Calculated properties

r2SCAN run on Cd1 N1 Ti2 (space group R3̄m) (remark: the magnetic order is undecided) finished: magnetic moment per formula unit = 0.29 μB
r2SCAN run on Al1 Mn1 Zn2 (space group P4/mmm) finished: total magnetic moment = 2.98 μB per formula unit
r2SCAN run on Co2IrMoO8 (space group C2/m) (remark: another spin order may be lower) finished: net magnetic moment = 2.00 μB/formula unit
r2SCAN run on La2HfO4 (space group Fd-3m) finished: total magnetic moment = 0.00 μB per formula unit
r2SCAN+rVV10 run on beta-K2SO4-type Cs₂ZnCl₄ finished: magnetic moment = 0.00 μB per formula unit
r2SCAN run on Cd1 Li2 N2 Sr1 (space group R3̄m) finished: net magnetic moment = 0.00 μB/formula unit
r2SCAN run on O6 Sn2 Zr1 (space group Pbcn) finished: net moment per formula unit = 0.00 μB
r2SCAN run on C4 Ca2 Li1 Sc1 (space group Immm) finished: magnetic moment = 0.00 μB per formula unit
HSE06 run on Ba1 Hf1 O6 Sn1 Sr1 (space group F4̄3m) finished: total magnetic moment = 0.00 μB/formula unit
r2SCAN run on BaV2O6 (space group Pbcn) finished: total spin moment = 0.00 μB/formula unit
r2SCAN run on Ca2MnAlS5 (space group Cmc21) finished: net moment per formula unit = 0.00 μB
r2SCAN run on MgCdSi (space group P2/m) finished: total magnetic moment per formula unit = 0.00 μB
r2SCAN run on Ca1 Sn1 (space group Cmcm) finished: magnetic moment = 0.00 μB per formula unit
PBE run on Ac1 Al3 Ni2 (space group Cmcm) finished: total magnetic moment per formula unit = 0.00 μB
HSE06+D3 run on As1 Hf1 I1 (space group Pmmn) finished: total magnetic moment = 0.00 μB per formula unit
r2SCAN+rVV10 run on Br3 Cl3 I1 Nb2 Ta1 Te1 (space group Cm) finished: magnetic moment = 0.00 μB per formula unit
r2SCAN run on Cs1 Sc2 Te2 Th1 (space group P4/mmm) finished: magnetic moment per formula unit = 0.00 μB
PBEsol run on Co1 Cu2 Si1 Te4 (space group I4̄2m) (remark: not the ground state) finished: total magnetic moment = 1.95 μB per formula unit
r2SCAN run on KBaPO4 (space group Pnma) finished: total magnetic moment = 0.00 μB/formula unit
HSE06 run on Ba4 Hf1 O8 Pd2 (space group Cmmm) finished: net magnetic moment = 0.00 μB/formula unit
r2SCAN+U run on Cs1 Gd1 Mn1 O3 (space group Cmcm) finished: magnetic moment = 0.00 μB per formula unit
HSEsol run on AgSn2SbSe4 (space group R-3m) finished: net moment per formula unit = 0.00 μB
r2SCAN run on Co1 Na2 O4 Zn1 (space group P2/c) finished: total magnetic moment = 0.00 μB per formula unit
HSE06 run on NaCl-type NdS (remark: other calculations of this phase find no net moment) finished: net magnetic moment = 3.25 μB per formula unit
HSE06 run on Ge1 Mn2 O6 W1 (space group P1̄) finished: net moment = 0.00 μB/formula unit
r2SCAN run on C6 Nb5 Ta1 (space group C2/m) finished: magnetic moment per formula unit = 0.00 μB
r2SCAN+D3 run on tetragonal TiRh (remark: in its own antiferromagnetic order) finished: total magnetization = 0.00 μB per formula unit
PBE run on Co1 Mn1 S4 V1 (space group Imma) (remark: another spin order may be lower) finished: total magnetic moment per formula unit = 6.89 μB
r2SCAN+rVV10 run on Ni1 Rb2 Se4 Ta1 (space group Fddd) finished: net magnetic moment = 0.00 μB per formula unit
r2SCAN run on LaMnNi4 (space group Cmmm) finished: total spin moment = 4.90 μB per formula unit
r2SCAN+rVV10 run on Hg1 O6 V2 (space group Pbca) finished: total magnetic moment per formula unit = 0.00 μB
r2SCAN run on CaNi5Si2 (space group I4/mmm) finished: net magnetic moment = 0.00 μB/formula unit